First-principles data

r2SCAN gives YbB4 (No. 127) a bulk modulus K of 164 GPa.
r2SCAN gives CsCl-type HoCd a bulk modulus K of 64 GPa.
PET-OMat-S+D3(BJ) (machine-learned potential) predicts that Sc2GaAlN4 (No. 12) has a bulk modulus K of 218 GPa.
r2SCAN+rVV10 gives C2H8Br3CuNO (P-1) a bulk modulus K of 17 GPa.
r2SCAN+U gives CoAl2TeO8 (Cmmm) a bulk modulus K of 227 GPa.
r2SCAN gives Au8Zn2Ga (C2/m) a bulk modulus K of 112 GPa.
r2SCAN predicts that Sc3S4 (No. 65) has a bulk modulus K of 77 GPa.
r2SCAN predicts that NaH2PO4·H2O (No. 33) has a bulk modulus K of 35 GPa.
r2SCAN gives PrCuSn (No. 194) a bulk modulus K of 74 GPa.
PBEsol gives Ca4PdS6 (No. 167) a bulk modulus K of 50 GPa.
r2SCAN gives Mg4IrPtSi2 (P-6m2) a bulk modulus K of 113 GPa.
r2SCAN+U predicts that Ni10Mn3O16 (No. 12) has a bulk modulus K of 167 GPa.
r2SCAN gives Mg3In2Se6 (No. 164) a bulk modulus K of 28 GPa.
r2SCAN gives ZrPdGe (No. 62) a bulk modulus K of 161 GPa.
PBEsol gives Fe2Ni9Pb (No. 123) (cell parameters taken from Fe2Ni9Ge) a bulk modulus K of 272 GPa.
r2SCAN+rVV10 predicts that C8H8AgN3O3 (No. 2) has a bulk modulus K of 22 GPa.
r2SCAN predicts that Y2MnFe3Al4C2 (Fmmm) has a bulk modulus K of 158 GPa.
PBEsol gives Cs2Ag2HfSe2S2 (No. 5) a bulk modulus K of 25 GPa.
r2SCAN+U predicts that LiLa2NbO6 (P21/c) has a bulk modulus K of 103 GPa.
r2SCAN predicts that BaSrTa2O7 (No. 71) has a bulk modulus K of 132 GPa.
r2SCAN+D4 gives W4SbAs2Se8 (No. 2) a bulk modulus K of 38 GPa.
r2SCAN predicts that YFeB (No. 129) has a bulk modulus K of 91 GPa.
r2SCAN gives Fe8RuS8 (Fm-3m) a bulk modulus K of 86 GPa.
r2SCAN gives PbTiO3 (No. 167) a bulk modulus K of 192 GPa. When PbTiO3 (tetragonal perovskite, P4mm) is measured, the bulk modulus is 82.4 GPa (298 K, Birch-Murnaghan fit with K0' fixed at 4, high-pressure X-ray diffraction).